First-principles data

orthorhombic Ca12Cr11TaO48 (C222, #21)
functional: r²SCAN+U
heat of formation: -2.48 eV/atom

SrDyF5 (C2/c)
functional: r2SCAN
heat of formation: -4.41 eV/atom

trigonal CsSnSbI6 (P312, #149)
functional: r²SCAN+rVV10
heat of formation: -0.70 eV/atom

Ta3TiW4 (Cmmm)
functional: LDA
remark: doubtful: it includes the strain energy of another functional's geometry
heat of formation: -0.04 eV/atom

rhombohedral ZnAlAsSe (R3m, #160)
functional: r2SCAN
heat of formation: -0.74 eV/atom

Zn3CdIn2P2N8 (P1)
functional: PBEsol
heat of formation: -0.32 eV/atom

triclinic Ba4CaLaFe6O16 (P1, #1)
functional: r²SCAN+U
heat of formation: -2.38 eV/atom

tetragonal RhCo4Ga5 (P4/mmm, #123)
functional: HSE06
remark: doubtful: it includes the strain energy of another functional's geometry
heat of formation: -0.31 eV/atom

orthorhombic strontium tetraborate (Pmn2_1, #31)
functional: revTPSS
heat of formation: -2.63 eV/atom
measured: formation enthalpy = -3332.6 kJ/mol (orthorhombic, 298 K)

spinel mercury chromium selenide
functional: PBE+U
heat of formation: -0.52 eV/atom

rhombohedral Ir2Pb3 (R-3c, #167)
functional: r2SCAN
heat of formation: 0.12 eV/atom

In2WO6 (P-31m)
functional: LAK
heat of formation: -2.10 eV/atom

HfTi2C3 (Immm)
functional: r2SCAN
heat of formation: -0.97 eV/atom

Mg2Zn3Se3Te2 (R3m)
functional: r2SCAN
heat of formation: -0.91 eV/atom

triclinic MgSb4O8 (P-1, #2)
functional: r²SCAN+D3(BJ)
heat of formation: -1.58 eV/atom

monoclinic dimethyltellurium diiodide (C2/c, #15)
functional: r²SCAN+rVV10
heat of formation: -0.15 eV/atom

rhombohedral Bi2InSe4 (R-3m, #166)
functional: r²SCAN+rVV10
heat of formation: -0.44 eV/atom

tetragonal CsKNp2O7 (P4/mmm, #123)
functional: r2SCAN
heat of formation: -2.84 eV/atom

monoclinic Au3Sn2Sb (C2/c, #15)
functional: r²SCAN+D3(BJ)-ATM
remark: doubtful: it includes the strain energy of another functional's geometry
heat of formation: -0.05 eV/atom

CrB-type scandium monosilicide (Cmcm, #63)
functional: PBEsol
heat of formation: -0.91 eV/atom

trigonal BaIrRhO6 (P-31c, #163)
functional: r2SCAN
heat of formation: -1.40 eV/atom

monoclinic Y2Zr3Rh4 (P2_1/c, #14)
functional: r2SCAN
heat of formation: -0.79 eV/atom

trigonal CsAgPtF6 (P312, #149)
functional: r2SCAN
heat of formation: -1.90 eV/atom

tetragonal Sc3RuAg2 (P4/mmm, #123)
functional: r2SCAN
heat of formation: -0.43 eV/atom